Crystal	Space group	System	Method	Remark	Result
PdBr2	C2/c	-	r²SCAN with spin–orbit coupling	The undoped crystal's own electrons and holes change the coefficient by 10 μV/K or more up to 10¹⁸ per cm³ at 600 K and up to 10¹⁹ at 900 K, and the second set's often at heavier doping and lower temperature too. Those values, of which some even have their sign reversed, hang on the gap, and on giving electrons and holes the same relaxation time. r2SCAN usually makes a gap too narrow. HSE06 gives these bands a gap of 1.84 eV	intrinsic carrier concentration at 600 K 1.3e+17 per cm³; intrinsic carrier concentration at 900 K 3.7e+18 per cm³
Nd2GeO5	P21/c	-	DFT-r2SCAN	-	atomic volume 14.5 A^3/atom
AlGa$_{2}$As$_{2}$Sb	P3m1, no. 156	-	PET-OMAD-S (machine-learned potential)	-	lowest zone-center optical phonon frequency (negative if imaginary) 31.93 cm^-1
NaCl$_{3}$	Pnma, no. 62	-	DFT-HSE06	-	theoretical lowest direct bandgap 3.96 eV; theoretical band gap in the presence of spin-orbit coupling 3.95 eV
Ta$_{2}$Si	I4/mcm, no. 140	-	DFT-PBEsol	-	density of electronic states g(E) within roughly 0.2 eV on either side of the Fermi level 0.558 states/eV per atom
SnScKBr$_{6}$	P-31c, no. 163	-	r²SCAN+rVV10	-	density of states effective mass for electrons 29 m₀; 300 K effective density of conduction-band states N$_{C}$ 3.9e+21 per cm³; splitting between the lowest and second-lowest conduction bands 0.00 eV; m$_{h}$ 8.6 m₀; hole DOS mass m$_{dh}$ 14 m₀; valence band effective density of states N$_{v}$ at 300 K 1.3e+21 per cm³
Ga$_{4}$LaSr	P6/mmm, no. 191	(0001) surface plane, Sr-terminated, with 2 Ga beneath	DFT-r2SCAN	-	workfunction 3.20 eV
antiperovskite BiSr$_{3}$N	-	N self-interstitial, in the growth that favours it most	r²SCAN+rVV10 with HSE06 band edges	-	energy of defect formation with the Fermi level at the gap centre 1.55 eV
SrEuZrTiO6	F-43m	-	DFT-r2SCAN	-	mean Bader effective charge Q$_{B}$ of Sr 1.63 e; mean Bader effective charge Q$_{B}$ of Eu 1.68 e; mean Bader effective charge Q$_{B}$ of Zr 2.61 e; mean Bader effective charge Q$_{B}$ of Ti 2.34 e; mean Bader effective charge Q$_{B}$ of O -1.38 e
ZrFeIrAl	F-43m	-	DFT-HSE06	-	optical permittivity ε$_{opt}$ 19.4; refr. index 4.40; birefringence 0.000; below-gap reflectance 0.396; electronic part of the polarisability (α$_{el}$) 12.1 Å³ per formula unit
CoAsO$_{2}$Cl	P2$_{1}$/m, no. 11	-	r²SCAN+U	-	⟨V$_{Bader}$⟩(Co) 10.4 Å3; ⟨V$_{Bader}$⟩(As) 14.9 Å3; ⟨V$_{Bader}$⟩(O) 11.9 Å3; ⟨V$_{Bader}$⟩(Cl) 24.8 Å3
PdBaCl$_{6}$	C2/c, no. 15	-	DFT-HSE06	-	theoretical lowest direct bandgap 2.46 eV; theoretical band gap in the presence of spin-orbit coupling 2.33 eV